DFT results

When wurtzite silicon carbide (at 10 gigapascals) is calculated with optB88-vdW, the calculated band gap is 2.4 eV. Experimentally, SiC (2H, P63mc) at ambient pressure has a band gap of 3.2 eV.